LDA predicts that As1 Bi3 S7 Sn1 (Cm) (remark: doubtful: it includes the strain energy of another functional's geometry) has a formation enthalpy of -0.4 eV per atom.

r²SCAN gives C2 Ga2 Mn3 Nb1 (P3m1) (ferromagnetic order) (remark: doubtful: it includes the strain energy of another functional's geometry) a formation enthalpy of -0.2 eV per atom.

PET-OMat-S (machine-learned potential) gives C6 Mo1 Ta3 V2 (P4mm) a formation enthalpy of -0.4 eV per atom.

r²SCAN gives Ag5 B2 F12 (P-1) a formation enthalpy of -2.0 eV per atom.

r²SCAN predicts that Au8 In2 Sb1 (P-1) has a formation enthalpy of -0.1 eV per atom.

PET-OMat-S (machine-learned potential) gives Ge4 Si3 Sn5 (P3m1) a formation enthalpy of 0.1 eV per atom.

PBEsol gives Cu4 Ga2 Sc1 V1 (P4/mmm) (remark: not the ground state) a formation enthalpy of -0.1 eV per atom.

r²SCAN gives Nb3 S6 Ti1 (P6_322) a formation enthalpy of -1.5 eV per atom.